Computed values

Compound  Symmetry  Functional  Remark  Result  measured
Cl5 Cs2 F1 V1  I4mm, No. 107  r²SCAN+U+rVV10  -  formation energy relative to the convex hull 2 meV/atom; density 3.35 g cm⁻³  -
Mo1 Se1 Te1  P-6m2, No. 187  r²SCAN+rVV10  -  formation energy relative to the convex hull 31 meV/atom; crystal binding energy relative to isolated atoms 4.24 eV atom⁻¹; density 7.28 g cm⁻³; ΔH_f (incl. SOC) -0.494 eV atom⁻¹  -
Ba2 Cl1 P1  R-3m, No. 166  r²SCAN+rVV10  -  formation energy relative to the convex hull 0.0 meV/atom; crystal binding energy relative to isolated atoms 4.32 eV atom⁻¹; density 4.07 g cm⁻³  density = 4.01 g/cm³ (anti-α-NaFeO2 type)
elpasolite Cs2LiYBr6  -  r²SCAN+rVV10  -  formation energy relative to the convex hull 0.0 meV/atom; crystal binding energy relative to isolated atoms 3.74 eV atom⁻¹; density 4.24 g cm⁻³  Cs2LiYBr6 (elpasolite, Fm-3m): density = 4.15 g/cm³ (single crystal, Ce-doped)
ordered USe1.5S0.5  C2/m, No. 12  r²SCAN+rVV10  -  formation energy relative to the convex hull 35 meV/atom; crystal binding energy relative to isolated atoms 5.45 eV atom⁻¹; density 7.43 g cm⁻³; ΔH_f (incl. SOC) -1.586 eV atom⁻¹  -
PmBr2Cl  Cmcm  r²SCAN+rVV10  4f levels left out  formation energy relative to the convex hull 10 meV/atom; density 4.99 g cm⁻³  -
AgPO4  C2/c  r2SCAN  -  formation energy relative to the convex hull 47 meV/atom; crystal binding energy relative to isolated atoms 4.33 eV atom⁻¹; density 4.09 g cm⁻³  -
Cl1 Pt1 Te4  C2/m, No. 12  r²SCAN+rVV10  -  formation energy relative to the convex hull 74 meV/atom; crystal binding energy relative to isolated atoms 3.22 eV atom⁻¹; density 7.11 g cm⁻³; ΔH_f (incl. SOC) -0.297 eV atom⁻¹  -
Br9 Nb3 Rb2  C2/m, No. 12  r²SCAN+rVV10  -  formation energy relative to the convex hull 0.0 meV/atom; crystal binding energy relative to isolated atoms 3.88 eV atom⁻¹; density 4.62 g cm⁻³  -
Mo2 O9 Sb1 Tb1  C2/c, No. 15  r2SCAN  4f levels left out  formation energy relative to the convex hull 0.0 meV/atom; density 5.02 g cm⁻³; ΔH_f (incl. SOC) -2.390 eV atom⁻¹  -
Al2 P2 Se6  R3, No. 146  r²SCAN+rVV10  -  formation energy relative to the convex hull 86 meV/atom; crystal binding energy relative to isolated atoms 3.54 eV atom⁻¹; density 4.30 g cm⁻³  -
Ca2 Mo1 N4 Sr1  Pbca, No. 61  r2SCAN  -  formation energy relative to the convex hull 0.0 meV/atom; crystal binding energy relative to isolated atoms 5.04 eV atom⁻¹; density 4.02 g cm⁻³  -
Ag5 Br2 S4 V1  Amm2, No. 38  r2SCAN  -  formation energy relative to the convex hull 17 meV/atom; crystal binding energy relative to isolated atoms 3.26 eV atom⁻¹; density 5.37 g cm⁻³  -
C7H7KO6S  P-1, No. 2  r²SCAN+rVV10  -  formation energy relative to the convex hull 145 meV/atom; crystal binding energy relative to isolated atoms 4.90 eV atom⁻¹; density 1.88 g cm⁻³  -
Cs2 Mg1 Se2  Ibam, No. 72  r²SCAN+rVV10  -  formation energy relative to the convex hull 0.0 meV/atom; crystal binding energy relative to isolated atoms 3.25 eV atom⁻¹; density 4.07 g cm⁻³  -
F7 O5 V4  P1, No. 1  r²SCAN+U  -  formation energy relative to the convex hull 13 meV/atom; density 3.48 g cm⁻³  -
Bi1 Cu1 S4 Zr1  Imma, No. 74  r2SCAN  -  formation energy relative to the convex hull 17 meV/atom; crystal binding energy relative to isolated atoms 4.35 eV atom⁻¹; density 5.23 g cm⁻³; ΔH_f (incl. SOC) -0.916 eV atom⁻¹  -
Cd1 I1 Li1 Te1  R3m, No. 160  r²SCAN+rVV10  -  formation energy relative to the convex hull 52 meV/atom; crystal binding energy relative to isolated atoms 2.62 eV atom⁻¹; density 4.59 g cm⁻³; ΔH_f (incl. SOC) -0.878 eV atom⁻¹  -
Cr1 F6 Mg1 Tl2  I4/mmm, No. 139  r²SCAN+U  -  formation energy relative to the convex hull 51 meV/atom; density 6.96 g cm⁻³; ΔH_f (incl. SOC) -2.700 eV atom⁻¹  -
Co1 Nb1 O4  C2/m, No. 12  r2SCAN  -  formation energy relative to the convex hull 38 meV/atom; crystal binding energy relative to isolated atoms 5.95 eV atom⁻¹; density 5.10 g cm⁻³  -
C13H13N3O2S  P-1, No. 2  r²SCAN+rVV10  -  formation energy relative to the convex hull 228 meV/atom; crystal binding energy relative to isolated atoms 4.93 eV atom⁻¹; density 1.49 g cm⁻³  -
InSnO2F  P4mm  r²SCAN+rVV10  -  formation energy relative to the convex hull 100 meV/atom; crystal binding energy relative to isolated atoms 4.44 eV atom⁻¹; density 6.22 g cm⁻³; ΔH_f (incl. SOC) -1.894 eV atom⁻¹  -
K2 Mg1 O6 Pt2  C2/m, No. 12  r2SCAN  -  formation energy relative to the convex hull 0.0 meV/atom; crystal binding energy relative to isolated atoms 4.38 eV atom⁻¹; density 6.46 g cm⁻³; ΔH_f (incl. SOC) -1.500 eV atom⁻¹  -
Al1 Ca1 F1 O4 Sr2  Fmmm, No. 69  r2SCAN  -  formation energy relative to the convex hull 15 meV/atom; crystal binding energy relative to isolated atoms 5.77 eV atom⁻¹; density 4.48 g cm⁻³  -
CsK2TeF  P4/mmm  r²SCAN+rVV10  -  formation energy relative to the convex hull 50 meV/atom; crystal binding energy relative to isolated atoms 3.12 eV atom⁻¹; density 3.66 g cm⁻³; ΔH_f (incl. SOC) -1.915 eV atom⁻¹  -
ordered K0.5Na0.5Cl  R-3m, No. 166  r²SCAN+rVV10  -  formation energy relative to the convex hull 18 meV/atom; crystal binding energy relative to isolated atoms 3.37 eV atom⁻¹; density 2.15 g cm⁻³  K0.5Na0.5Cl (alloy, Fm-3m): density = 2.0368 g/cm³ (directly measured bulk density, includes Schottky defects)
K2 O8 S2  P-1, No. 2  r2SCAN  -  formation energy relative to the convex hull 77 meV/atom; crystal binding energy relative to isolated atoms 4.11 eV atom⁻¹; density 2.47 g cm⁻³  density = 2.477 g/cm³ (triclinic)
C12H10N2O  Pc, No. 7  r²SCAN+rVV10  -  formation energy relative to the convex hull 187 meV/atom; crystal binding energy relative to isolated atoms 5.22 eV atom⁻¹; density 1.43 g cm⁻³  -
KMg(NH)(NH2)  Pnma  r2SCAN  -  formation energy relative to the convex hull 0.0 meV/atom; crystal binding energy relative to isolated atoms 3.32 eV atom⁻¹; density 1.86 g cm⁻³  -
Au1 F6 Rb1  R-3m, No. 166  r2SCAN  -  formation energy relative to the convex hull 6 meV/atom; crystal binding energy relative to isolated atoms 2.88 eV atom⁻¹; density 5.00 g cm⁻³; ΔH_f (incl. SOC) -1.735 eV atom⁻¹  -
Ag1 Cr1 Ge1 S3  Cmcm, No. 63  r2SCAN  -  formation energy relative to the convex hull 70 meV/atom; crystal binding energy relative to isolated atoms 3.71 eV atom⁻¹; density 4.66 g cm⁻³  -
Bi3 Br1 O4  Pnna, No. 52  r2SCAN  -  formation energy relative to the convex hull 4 meV/atom; crystal binding energy relative to isolated atoms 3.74 eV atom⁻¹; density 8.06 g cm⁻³; ΔH_f (incl. SOC) -1.133 eV atom⁻¹  -